First-principles data

Mg₃MnN₄ (space group Pmn2₁) by DFT (r2SCAN) => average Bader volume per Mg atom 5.3 Å³, average Bader volume per Mn atom 7.8 Å³, average Bader volume per N atom 18.0 Å³
BaCuIn4 (space group Cmcm) by DFT (r2SCAN) (remark: metallic, and in good metals electrons carry most of the heat) => Pugh's ratio B/G 1.78, vl 3.38 km/s, sound velocity vT (shear mode) 1.91 km/s, average sound speed v_avg 2.13 km/s, θ_Debye 215 K, minimum lattice thermal conductivity κ_min 0.46 W/m-K
YVO₂(SeO₃)₂ (110) (space group Aem2), terminated by O over O and O by DFT (r2SCAN) => surface energy γ 0.70 J/m^2
Sr4As2O (space group I4/mmm) by DFT (r2SCAN) => D_calc 4.46 g/cm^3, formation energy ΔEcp relative to the most competing phases -41 meV/atom, E_coh 4.10 eV/atom
Ni₄GaSn₂Sb (space group I4/mmm) by DFT (r2SCAN) => D_calc 8.132 g/cm^3, mean nearest-neighbour distance 2.496 Å, cell length a 5.120 Å, unit-cell edge length c 10.34 Å, mean Ga-site bond distance (CN = 6) 2.502 Å
ordered Zr₂Mn₃In₀.₅Ga₀.₅ (space group P-3m1) by DFT (r2SCAN) => max. atomic moment 3.59 μ_B, magnetization 0.00 T, magnitude of the spin polarization at the Fermi level 0.00 %, energy advantage of parallel spin alignment over the best alternative arrangement -15 meV per magnetic atom
In₂Sn₃S₇ (100) (space group P2₁/m), terminated by S over SnS by DFT (r2SCAN) => surface energy γ 0.24 J/m^2
NaNbO₃ (space group R3m) by r2SCAN+D3(BJ)-ATM => highest Gamma-point phonon wavenumber of the calculated cell 956.5 cm-1
VCu₇ (space group Fm-3m) by hybrid DFT (HSE06) => calculated energy gap 0.00 eV
ordered NbAs₀.₅P₀.₅ (space group Pc), Ti atom occupying a Nb lattice site (Ti_{Nb}) (next to 1 As and 5 P), 1 out of 16 by DFT-PBEsol => cell length a 4.783 Å, b lattice parameter 9.544 Å, unit-cell edge length c 6.202 Å, mean dopant–neighbour distance over the 6 closest atoms 2.540 Å, per-atom volume change ΔV/V0 -0.166 %
Cs₂BiOF₅ (space group I4mm) by SevenNet-0 (machine-learned potential) => ΔEf -2.16 eV/atom
Mg₃Fe₂O₇ (space group Cmc2₁) by r2SCAN+U => average Bader volume per Mg atom 4.7 Å³, average Bader volume per Fe atom 6.8 Å³, average Bader volume per O atom 12.7 Å³
P63/mmc BN(0001) on I-42d CuInS2(110), fit 2 by r2SCAN+rVV10 => work per unit area to separate the interface into two free surfaces 0.269 J/m^2, minimum atom–atom distance between film and substrate 3.27 Å, potential step due to the interface dipole -0.240 eV
V₂Mo₂O₁₁ (space group R-3m), hole carriers by HSE06+SOC => thermopower at 300 K for a doping level of 1e+18 cm⁻³ 714 uV/K, thermopower at 300 K for a doping level of 1e+19 cm⁻³ 516 uV/K, thermopower at 300 K for a doping level of 1e+20 cm⁻³ 324 uV/K, thermopower at 300 K for a doping level of 1e+21 cm⁻³ 161 uV/K
Ca₂IrAuC (space group P4/mmm) by DFT (r2SCAN) => number of 5d electrons per iridium atom in filled states 7.9, Ir 5d-band center vs. EF (occupied states) -2.64 eV, number of 5d electrons per gold atom in filled states 9.9, Au 5d-band center vs. EF (occupied states) -4.21 eV, number of 2p electrons per carbon atom in filled states 3.6, C 2p-band center vs. EF (occupied states) -3.46 eV
ScInO₂ (space group P6₃/mmc) by DFT (r2SCAN) (remark: without LO-TO splitting) => ω_max(Γ) 582 cm-1
ZnBeSi₂N₄ (space group I-4), T/K = 600 by DFT (r2SCAN) => cutoff frequency for 50% of the phonon heat transport in 100 nm grains 153 cm-1, cutoff frequency for 90% of the phonon heat transport in 100 nm grains 470 cm-1
Pr7Ni3 (space group P63mc) by DFT (r2SCAN) => electronic density of states at the Fermi level N(EF) 1.00 per eV per atom
NaBeP (space group P4/nmm) by PET-OMat-S+D3(BJ) (machine-learned potential) => lowest ω_opt(Γ) (< 0 if imaginary) 159.7 cm-1, κl,avg (300 K) 11.84 W/m-K, lattice thermal conductivity perpendicular to the c axis at 300 K 14.83 W/m-K, lattice contribution to the c-axis thermal conductivity at 300 K 5.859 W/m-K, isotopically pure lattice thermal conductivity κ_pure at 300 K, averaged over x, y and z 11.84 W/m-K
ScIn₂AlO₆ (space group R3), T/K = 600 by DFT (r2SCAN) => a-axis lattice thermal conductivity 4.9 W/m-K, phonon thermal conductivity along b 4.9 W/m-K, c-axis phonon thermal conductivity kph 5.1 W/m-K
Cs₃AgTe (space group P6₃/m) by hybrid DFT (HSE06) => calculated energy gap 0.00 eV
Zn₂GaSn (space group Pmma) by MS-PBEl (remark: doubtful) => DOS near EF (about ±0.2 eV) 0.340 states/eV per atom
LiScO₂ (space group I4₁/amd) by hybrid DFT (HSE06) => calculated energy gap 5.75 eV
HfSn₂S₅Se (space group Cm), P = 0.5 GPa by r2SCAN+rVV10 => cell length a 13.55 Å, b lattice parameter 3.664 Å, unit-cell edge length c 8.646 Å, D_calc 5.235 g/cm^3, mean nearest-neighbour distance 2.561 Å, shortest center-to-vertex distance in the Sn coordination polyhedron 2.553 Å
Cs₆I₅ (space group C2/m) by r2SCAN+rVV10 => average Bader volume per Cs atom 47.5 Å³, average Bader volume per I atom 65.3 Å³
TiInBi (space group Fddd) by DFT (r2SCAN) => electric field gradient Vzz at Ti -3.10 ×10²¹ V/m², Ti quadrupolar asymmetry parameter ηQ 0.54, magnitude of e²qQ/h at the Ti site 18.5 MHz, Ti NQR frequency ν_NQR (highest line) 3.85 MHz, electric field gradient Vzz at In 28.7 ×10²¹ V/m², In quadrupolar asymmetry parameter ηQ 0.89
ordered CaZr₀.₅Ti₀.₅N₂ (space group P2/m) by DFT (r2SCAN) => Pugh's ratio B/G 1.33, vl 8.91 km/s, sound velocity vT (shear mode) 5.47 km/s, average sound speed v_avg 6.03 km/s, θ_Debye 776 K, minimum lattice thermal conductivity κ_min 2.1 W/m-K
CdAg₅ (space group P4/mmm) by DFT-PBEsol => phonon resistivity ρph perpendicular to c at T = 300 K 2.748 μΩ·cm, ρc (phonon-limited, 300 K) 2.748 μΩ·cm, dimensionless electron–phonon coupling λel-ph 0.167, electron mean free path at 300 K 35.78 nm
KNa₂CuBr₄ (space group Cmcm) by hybrid DFT (HSE06) => calculated Eg^dir 3.92 eV, calculated band gap in the presence of spin-orbit coupling 3.90 eV
Zr₂Pt₂InSb (space group I-42d) by DFT (r2SCAN) => electron DOS effective mass 2.2 m_0, effective density of states in the conduction band at 300 K 8.3e+19 cm^-3, energy separation between the two lowest conduction bands 0.00 eV, mh* 1.1 m_0, valence band DOS mass 3.0 m_0, effective density of states in the valence band at 300 K 1.3e+20 cm^-3
C₁₄H₁₃BrO₄ (space group P-1) by r2SCAN+rVV10 => hole effective mass at 3° from [110] 2.8 m_0, hole effective mass at 5° from [1−10] 21 m_0
PrScO3 (space group Pnma) by full matrix elements in PBEsol, on HSE06's bands => μn computed using full matrix elements 9 cm2/V·s